Calculated properties

Compound & Space group & System & Functional & Remark & Result \\
\hline
rock-salt barium monoselenide & Fm-3m & Ba diffusing interstitially, ion charge: 2, path: the easiest & r2SCAN+rVV10 on a learned potential's paths & - & E_mig 0.94 eV \\
fcc aluminium & - & diffusion of Al-site Ru via Al vacancies & r2SCAN & - & 3D migration energy barrier Em 2.09 eV; highest solute-jump saddle-point energy Esp 2.09 eV; diffusivity activation energy EA 2.85 eV; vacancy formation energy 0.79 eV; solute-vacancy binding energy (positive when binding is favorable) 0.03 eV \\
α-quartz germanium oxide & - & K diffusing interstitially, +1 charge state & r2SCAN & - & migration barrier along [0 0 1] 0.24 eV; upper bound to the energy barrier for migration in three dimensions 1.47 eV \\
zinc-blende gallium monoarsenide & - & diffusion of Ga-site Zn via Ga vacancies, -4 charge state & r2SCAN & The guest and the vacancy have formal charges of one sign, so they may repel, and be kept together only by the definition; this method missed its lab check & energy barrier for migration in three dimensions 2.03 eV \\
zinc-blende gallium(III) antimonide & - & Mn diffusing interstitially, +2 charge state, unpaired electrons: 5 & HSE06 & - & energy barrier for migration in three dimensions 0.51 eV \\
garnet Y3Al5O12 & - & C diffusing interstitially, +4 charge state & HSE06 & - & 3D migration energy barrier Em 2.07 eV \\
diamond-cubic carbon & - & Zr diffusing interstitially, neutral & HSE06 & r2SCAN's barrier changed by +0.37 eV from the smaller supercell to the larger, so it may not be converged in the cell's size; r2SCAN's value in the smaller cell, where this and the later corrections are taken, differs from the larger cell's by 0.34 eV & energy barrier for migration in three dimensions 3.29 eV \\
WSe2 & - & Cu migration by the interstitial mechanism, bulk 2H, charge +1 & r2SCAN & this method missed its lab check & migration energy barrier Em within the (0 0 1) plane 0.52 eV \\
CaF2 & Fm-3m & Cl migration by the interstitial mechanism, fluorite-type, charge -1 & r2SCAN & In r2SCAN a form with the displaced host atom further from the guest, or the host further rearranged, lies up to 0.5 eV below the lowest compact form; The lowest form's or the saddle's largest moves, in the smaller cell and then in HSE06, add up to over 0.8 Å, so HSE06's value is less sure & 3D migration energy barrier Em 0.47 eV \\
In2O3 & - & Ar migration by the interstitial mechanism, bixbyite, charge 0 & RPA+ on HSE06's orbitals & r2SCAN's value in the smaller cell, where this and the later corrections are taken, differs from the larger cell's by 0.27 eV; this method missed its lab check & energy barrier for migration in three dimensions 2.52 eV \\
monoclinic hafnium dioxide & - & Br diffusing interstitially, +1 charge state & HSE06 & this method missed its lab check & migration energy barrier Em within the (1 0 0) plane 1.69 eV \\
3C-carborundum & - & As diffusing interstitially, +1 charge state, unpaired electrons: 2 & RPA+ on r2SCAN's orbitals & If the spin changes on the way, to 0 unpaired electrons, the barrier in r2SCAN could be as low as 3.18 eV; If the spin changes on the way, to 0 unpaired electrons, the barrier in HSE06 could be as low as 3.10 eV; The program warned of lost_moment; this method missed its lab check & energy barrier for migration in three dimensions 3.14 eV \\
ordered Ga0.875Al0.125As & F-43m & Al diffusing interstitially, ion charge: 3, path: the easiest & r2SCAN on a learned potential's paths & - & E_mig 0.96 eV \\
rock-salt strontium monoxide & - & Sr diffusion via vacancies, -2 charge state & CCSD(T) embedded in RPA+ & not checked against measurements & energy barrier of the shortest elementary jump (3.65 Å) 1.93 eV \\
ZrSiO4 & I41/amd & B migration by the interstitial mechanism, zircon-type, charge +3 & HSE06 & - & migration barrier along [0 0 1] 0.57 eV \\
Si & - & Bi migration by the vacancy mechanism, diamond-cubic, on Si's site, paired with a vacancy of Si, charge -1, unpaired electrons: 2 & r2SCAN & If the spin changes on the way, to 0 unpaired electrons, the barrier in r2SCAN could be as low as 1.65 eV; If the spin changes on the way, to 0 unpaired electrons, the barrier in HSE06 could be as low as 1.52 eV; this method missed its lab check & energy barrier for migration in three dimensions 1.94 eV \\